DFT results

crystal; symmetry; method; remark; magnetic moment per formula unit [μB]
trigonal MgCdCuZn3O6; P3; AM05; another spin order may be lower; 0.99
Ag2Ga2Se3S; C2; r2SCANh; -; 0.00
cubic sodium barium aluminum fluoride NaBaAlF6; F-43m; DFT-PBE; -; 0.00
tetragonal strontium iron germanide SrFe3Ge; P4/nmm; DFT-PBE; another spin order may be lower; 6.32
orthorhombic Ga5Sb3S3; Pmm2; r2SCAN+rVV10; -; 0.00
Heusler Co2FeGe; Fm-3m; DFT (LDA); -; 5.00
rock-salt PbTe; -; DFT (r2SCAN); -; 0.00
monoclinic barium chromium titanium oxide Ba2Cr2Ti4O13; C2/m; hybrid DFT (HSE06); -; 0.00
Hf2Ti2V2O13; Cmm2; DFT (r2SCAN); -; 0.00
trigonal manganese tungsten oxide Mn2WO6; P312; r2SCAN+U; -; 2.00
orthorhombic potassium sodium copper oxide KNa2CuO2; Pnnm; DFT (r2SCAN); -; 0.00
tetragonal Co4Pd5 intermetallic; I4/mmm; DFT (LDA); -; 8.95
tetragonal lanthanum ruthenium aluminum oxide La2RuAlO6; I4/m; DFT (LDA); another spin order may be lower; 0.99
tetragonal Ti2Ru2Rh2Ga3 intermetallic; I4/mmm; DFT (r2SCAN); -; 0.00
cubic CrCo3 intermetallic; Pm-3m; DFT (r2SCAN); -; 4.9
monoclinic La4AcNi2Pd2In; P2/m; DFT (r2SCAN); -; 0.00
monoclinic Na2AlSi3ON5; Pc; DFT (r2SCAN); -; 0.00
monoclinic cobalt niobium sulfide CoNb4S9; Cm; r2SCAN+rVV10; -; 0.00
monoclinic Bi2(SO4)3; C2/c; DFT (r2SCAN); -; 0.00
monoclinic barium cadmium zinc oxide Ba2CdZnO4; Cm; DFT (r2SCAN); -; 0.00
monoclinic vanadium sulfide V2S3; P2_1/m; r2SCAN+rVV10; -; 0.00
scheelite ErVO4; -; DFT (r2SCAN); 4f moments left out; 0.00
2H-CsNiF3; -; r2SCAN+U+rVV10; the magnetic order is undecided; 2.0
orthorhombic lithium manganese fluoride LiMn5F12; Cmmm; PBE+U; another spin order may be lower; 23.99
Ge2TcO6; P1; DFT (r2SCAN); -; 0.00
Ba2Ni(BO3)2; R-3m; r2SCAN+U; -; 0.00
KMnTiF7; Cmcm; DFT (r2SCAN); another spin order may be lower; 5.0
tetragonal MnPt8 intermetallic; I4/mmm; MS-PBEl; -; 4.76
trigonal rubidium gallium oxide Rb2Ga4O7; P-31m; DFT (r2SCAN); -; 0.00
monoclinic calcium gallium phosphide Ca3Ga2P4; C2/c; DFT (r2SCAN); -; 0.00
monoclinic Ba4Ge3O10; C2; DFT (r2SCAN); -; 0.00
hexagonal Fe3Sn2Pb intermetallic; P-6m2; PBEsol+SOC; another spin order may be lower; 6.59